PrYO3 [Pnma] by r²SCAN -> bulk modulus K 146 GPa
RbDyO2 (0001) contacted by PdGe (011) by r2SCAN+rVV10 with HSE06 band edges (remark: this method failed a lab check: a barrier's change between two metals on one substrate; 4f levels left out) -> barrier height ΦBn 4.31 eV, barrier height ΦBp 0.72 eV
RaLi2SiS4 [I-42m] by GGA-PBEsol -> frequency of the lowest Γ-point optical mode (negative values denote imaginary frequencies) 79.70 cm^-1, ε∞ (isotropic average) 4.720, mean long-wavelength refractive index 2.172, extraordinary minus ordinary refractive index 0.021
Ni16Y2Ca4Si7 [I4/mmm] by r²SCAN -> mean atomic volume 13.8 Å^3/atom
CaLaY2Fe [P4/mmm] by r²SCAN -> La NQCC (absolute value) 18.2 MHz, highest ν_NQR(La) 3.61 MHz, Y-site Vzz -11.8 ×10²¹ V/m², ηQ(Y) 0.03, Fe-site Vzz -2.22 ×10²¹ V/m², ηQ(Fe) 0.27
InSbSeTe2 [C2/m] by PET-MAD-S 1.6+D3(BJ) (machine-learned potential) -> frequency of the lowest Γ-point optical mode (negative values denote imaginary frequencies) 41.51 cm^-1
IrLaGe3 [I4mm], holes in the valence band by r2SCAN with spin–orbit coupling (remark: The undoped crystal's own electrons and holes change the coefficient by 10 μV/K or more up to 10²¹ per cm³ at 300 K, up to 10²¹ at 600 K and up to 10²¹ at 900 K, and the second set's often at heavier doping and lower temperature too. Those values hang on the overlap, and on giving electrons and holes the same relaxation time. HSE06 gives these bands no gap) -> S (300 K, doping 1e+18 cm⁻³) 2 μV/K, S (300 K, doping 1e+19 cm⁻³) 2 μV/K, S (300 K, doping 1e+20 cm⁻³) 3 μV/K, S (300 K, doping 1e+21 cm⁻³) 3 μV/K
Mn2CuPbCl8 [Cmmm] by r2SCAN+U+rVV10 -> E_above_hull 76 meV/atom, crystal density 3.78 g/cc, ΔHf (incl. SOC) -1.245 eV atom⁻¹